According to r2SCAN+rVV10, SrSn2Se3(001) (Immm) (terminated by half a layer of SrSe, with SnSe beneath) has a surface energy of 0.6 J/m2.

At the LDA level, CoNi2Cu(110) (P4/mmm) (film thickness 3.5 Å) (remark: doubtful: it includes the strain energy of another functional's geometry) shows a surface energy of 3.1 J/m2.

According to r²SCAN, Ca3Ni4Ga4(411) (I-43m) (spin polarisation off) has a surface energy of 1.3 J/m2.

According to r2SCAN+rVV10, Sr3Mg2Cu2Sb4(10-10) (P-3m1) (terminated by half a layer of Sr, with MgCuSb2 beneath) has a surface energy of 1.0 J/m2.

At the r2SCAN+U level, rutile-type CoF2(100) (F-terminated, with Co beneath) shows a surface energy of 0.8 J/m2.

According to HSE06, PbSnSTe(010) (Cm) (film thickness 4.3 Å) has a surface energy of 0.1 J/m2.

According to vdW-DF2, Cu2InAlSe4(100) (I-42m) (film thickness 8.5 Å) (remark: doubtful: it includes the strain energy of another functional's geometry) has a surface energy of 0.5 J/m2.

According to r2SCAN+rVV10, Cu2MgIn2S5(101) (C2221) has a surface energy of 0.7 J/m2.

According to r²SCAN, YWN3(11-20) (R3c) has a surface energy of 1.5 J/m2.

At the LDA level, Sc2ZrWRu4(0001) (R-3m) shows a surface energy of 2.7 J/m2.

At the r²SCAN level, the (001) surface of Sr3C4Te (Immm) shows a surface energy of 0.4 J/m2.

At the r²SCAN level, YZr4N6(154) (Cmcm) shows a surface energy of 1.9 J/m2.

At the r2SCAN+U level, CoHfF6(01-12) (R-3m) (terminated by half a layer of F, with CoHfF4 beneath) shows a surface energy of 0.4 J/m2.

According to mBEEF, NiCu2(10-11) (P-3m1) (film thickness 10.2 Å) (remark: doubtful: it includes the strain energy of another functional's geometry) has a surface energy of 1.6 J/m2.

According to PBEsol+U, Ag2CrO2(10-10) (P-3m1) (film thickness 7.6 Å) (remark: doubtful: it includes the strain energy of another functional's geometry) has a surface energy of 1.2 J/m2.

At the PBEsol level, the (11-20) surface of BeZn2Se2Te (P3m1) (6.0 Å film) shows a surface energy of 0.5 J/m2.

According to PBEsol, Y5SbBi4(100) (Immm) (film thickness 6.6 Å) has a surface energy of 1.1 J/m2.

As measured, TiO2 (rutile, P42/mnm) has a mean surface energy of 2.2 J/m² (anhydrous surface). At the r²SCAN level, ramsdellite-type TiO2(102) shows a surface energy of 0.7 J/m2.

At the r2SCAN+rVV10 level, ordered Sn0.5Si0.5Se2(110) (I-4) shows a surface energy of 0.5 J/m2.

At the r2SCAN+rVV10 level, the (011) surface of Na2Ga2GeS6 (Fdd2) shows a surface energy of 0.5 J/m2.

At the r²SCAN level, Ca5Zn2In(101) (I4/mcm) (terminated by half a layer of Ca, with Ca and Zn beneath) shows a surface energy of 0.7 J/m2.

According to r²SCAN, LaPd2Ga(10-10) (P63/mmc) (film thickness 7.6 Å) has a surface energy of 1.4 J/m2.

According to HISS+SOC, SrCuInSe3(010) (P21/m) (film thickness 6.1 Å) (remark: doubtful: it includes the strain energy of another functional's geometry) has a surface energy of 0.6 J/m2.

According to LDA, Ti6Al2C(111) (Fm-3m) (film thickness 18.9 Å) (remark: doubtful: it includes the strain energy of another functional's geometry) has a surface energy of 2.2 J/m2.